DFT results

Crystal; Symmetry; Theory; Unit cell volume [Å³]; Number of atoms in the cell; Volume per atom [Å³]
Cs₂PdS₂; Immm; HSE06; 293.9; 10; 29.39